Calculated properties

SbSe2 [C2/m] / the study of doping limits (r2SCAN+rVV10, against HSE06's band edges) / E$_{CBM}$ − E$_{pin}$ for n-type doping 0.51 eV / p-type doping limit relative to the valence band maximum -0.39 eV
layered LiNbO$_2$ / the study of doping limits (r2SCAN+rVV10, against HSE06's band edges) / E$_{CBM}$ − E$_{pin}$ for n-type doping 0.39 eV
Ge4Se3S [Pmn21] / the study of doping limits (r2SCAN, against HSE06's band edges) / E$_{CBM}$ − E$_{pin}$ for n-type doping 0.93 eV / p-type doping limit relative to the valence band maximum -0.23 eV / lesser of the p-type doping limit above E$_V$ and the n-type doping limit below E$_C$ -0.23 eV
BaCdAsF [P4/nmm] / the study of doping limits (r2SCAN, against HSE06's band edges) / E$_{CBM}$ − E$_{pin}$ for n-type doping 0.43 eV / p-type doping limit relative to the valence band maximum -0.60 eV / lesser of the p-type doping limit above E$_V$ and the n-type doping limit below E$_C$ -0.60 eV
anatase (TiO$_2$) / the study of doping limits (r2SCAN, against HSE06's band edges) / E$_{CBM}$ − E$_{pin}$ for n-type doping -0.94 eV / p-type doping limit relative to the valence band maximum 1.74 eV
Ag$_2$HgSiTe$_3$Se [Cm] / the study of doping limits (r2SCAN+rVV10, against HSE06's band edges) / E$_{CBM}$ − E$_{pin}$ for n-type doping 0.40 eV / p-type doping limit relative to the valence band maximum 0.04 eV
ordered Cd$_{0.875}$Zn$_{0.125}$Te [F-43m] / the study of doping limits (r2SCAN+rVV10, against HSE06's band edges) / E$_{CBM}$ − E$_{pin}$ for n-type doping -0.16 eV / p-type doping limit relative to the valence band maximum -0.25 eV / lesser of the p-type doping limit above E$_V$ and the n-type doping limit below E$_C$ -0.25 eV
half-Heusler TiPtGe / the study of doping limits (r2SCAN, against HSE06's band edges) / E$_{CBM}$ − E$_{pin}$ for n-type doping 0.02 eV / p-type doping limit relative to the valence band maximum -0.31 eV / larger of the n-type and p-type doping limits 0.02 eV